[HSE06 hybrid DFT] Ba-Ir-Sn compound BaIr2Sn2 (Cmme), rhodium at the iridium position (Rh_Ir) (4-fold site), sublattice concentration 1/12: substitution energy E_sub = -0.64 eV
[HSE06 hybrid DFT] Mg-Ir-Al compound Mg2IrAl3 (R-3m), gold at the iridium position (Au_Ir), sublattice concentration 1/8: substitution energy E_sub = 1.63 eV
[HSE06 hybrid DFT] digallium pentatelluride (Ga2Te5) (I4/m), scandium at the gallium position (Sc_Ga), sublattice concentration 1/8 (remark: doubtful: it includes the strain energy of another functional's geometry): substitution energy E_sub = -1.71 eV
[r²SCAN+D3(BJ)] In4Ga4Se7Te (Pm), zinc at the indium position (Zn_In) (site 1 of 4), sublattice concentration 1/8: substitution energy E_sub = 0.67 eV
[SOGGA11] stannite-type Cu2ZnSiTe4, lead at the copper position (Pb_Cu), sublattice concentration 1/8 (remark: doubtful: it includes the strain energy of another functional's geometry): substitution energy E_sub = 1.79 eV
[r²SCAN+SOC] In7Te10 (indium telluride) (R32), copper at the tellurium position (Cu_Te) (site 4 of 5), sublattice concentration 1/20 (remark: doubtful: it includes the strain energy of another functional's geometry): substitution energy E_sub = 3.02 eV
[DFT (PBEsol)] AuCu I, manganese at the copper position (Mn_Cu), sublattice concentration 1/16 (remark: doubtful): substitution energy E_sub = 0.26 eV
[DFT (PBEsol)] Cs3CdCl5 (cesium cadmium chloride) (I4/mcm), indium at the cadmium position (In_Cd), sublattice concentration 1/4: substitution energy E_sub = 1.19 eV
[MS0] Pd-Au-Ag-Sn compound PdAu3Ag5Sn3 (P3m1), platinum at the palladium position (Pt_Pd), sublattice concentration 1/4 (remark: doubtful: it includes the strain energy of another functional's geometry): substitution energy E_sub = 0.28 eV
[vdW-DF-C09] Ga8P5As3 (P1), antimony at the arsenic position (Sb_As) (site 3 of 3), sublattice concentration 1/6 (remark: doubtful: it includes the strain energy of another functional's geometry): substitution energy E_sub = 0.71 eV
[r²SCAN+rVV10] K2CaMgAs2 (potassium calcium magnesium arsenide) (P-4m2), selenium at the arsenic position (Se_As), sublattice concentration 1/8: substitution energy E_sub = -0.18 eV
[N12] WMoS2Se2, Cl substituting for S (next to 2 Mo and 1 W) in a sheet, 1 in 12 (remark: doubtful: it includes the strain energy of another functional's geometry): substitution energy E_sub = 1.40 eV
[PET-OMAD-S (machine-learned potential)] SiGe (P3m1), arsenic at the germanium position (As_Ge) (site 1 of 3), sublattice concentration 1/12: substitution energy E_sub = 0.40 eV
[r2SCAN meta-GGA] Si7CGe6 (R3), Al substituting for Si (site 3 of 3), 1 in 14: substitution energy E_sub = 0.70 eV
[PET-OMat-S (machine-learned potential)] Ca-Ni-Cu compound Ca3Ni4Cu4 (I-42m), silver at the copper position (Ag_Cu), sublattice concentration 1/12: substitution energy E_sub = 0.03 eV
[r2SCAN meta-GGA] In5P3As2 (C2/m), tin at the phosphorus position (Sn_P) (site 2 of 2), sublattice concentration 1/9: substitution energy E_sub = 0.69 eV
[r2SCAN meta-GGA] Na3Ba3SbBi2 (P31m), rubidium at the barium position (Rb_Ba), sublattice concentration 1/9: substitution energy E_sub = 1.87 eV
[AM05] Mg3CdZn4S8 (P3m1), Bi substituting for Mg (site 1 of 3), 1 in 9 (remark: doubtful: it includes the strain energy of another functional's geometry): substitution energy E_sub = 3.78 eV
[r²SCAN-L] Pt5SnSb (platinum tin antimonide) (P4/mmm), bismuth at the antimony position (Bi_Sb), sublattice concentration 1/4 (remark: doubtful: it includes the strain energy of another functional's geometry): substitution energy E_sub = 0.93 eV
[WC] inverse perovskite Sc3InN, lithium at the indium position (Li_In), sublattice concentration 1/8 (remark: doubtful: it includes the strain energy of another functional's geometry): substitution energy E_sub = 2.45 eV
[DFT (PBEsol)] MgCdZn4O6 (magnesium cadmium zinc oxide) (Pm), indium at the magnesium position (In_Mg), sublattice concentration 1/4: substitution energy E_sub = 2.68 eV
[HSE06 hybrid DFT] rock salt gallium telluride (Fm-3m), bromine at the tellurium position (Br_Te), sublattice concentration 1/27: substitution energy E_sub = -0.29 eV
[DFT (PBEsol)] Ti-Rh compound Ti2Rh (I4/mmm), ruthenium at the rhodium position (Ru_Rh), sublattice concentration 1/9 (remark: doubtful): substitution energy E_sub = 0.26 eV
[HSE06 hybrid DFT] Ba2WO5 (Pnma), Ag substituting for W, 1 in 4 (remark: doubtful: it includes the strain energy of another functional's geometry): substitution energy E_sub = 14.08 eV
[optB88-vdW] Ca2MnSbO6 (P21/m), Pt substituting for Mn, 1 in 4 (remark: not the ground state; doubtful: it includes the strain energy of another functional's geometry): substitution energy E_sub = 3.98 eV
[r2SCAN meta-GGA] SrNi2Ga2 (Cmme), Co substituting for Ni (5-fold site), 1 in 12: substitution energy E_sub = 0.86 eV
[r²SCAN+SOC] Zr5AgSn3 (P63/mcm), Au substituting for Ag, 1 in 4 (remark: doubtful: it includes the strain energy of another functional's geometry): substitution energy E_sub = -1.01 eV
[GAM] GaAl6P3As4 (C2/m), beryllium at the aluminum position (Be_Al) (next to 5 As and 1 P), sublattice concentration 1/18 (remark: doubtful: it includes the strain energy of another functional's geometry): substitution energy E_sub = 0.48 eV
[SCAN+rVV10] Cd2ZnSeTe2 (Cm), Br substituting for Se, 1 in 6 (remark: doubtful: it includes the strain energy of another functional's geometry): substitution energy E_sub = 0.98 eV
[OFR2] AuSb3Se3 (P2_1/m), tin at the antimony position (Sn_Sb) (next to 2 Au and 3 Se), sublattice concentration 1/12 (remark: doubtful: it includes the strain energy of another functional's geometry): substitution energy E_sub = -0.28 eV
[SG4] AgCuInGaSe4 (I-4), Pb substituting for Cu, 1 in 4: substitution energy E_sub = 1.17 eV
[optB88-vdW] paraelectric antimony sulfoiodide, mercury at the antimony position (Hg_Sb), sublattice concentration 1/8 (remark: doubtful: it includes the strain energy of another functional's geometry): substitution energy E_sub = 1.93 eV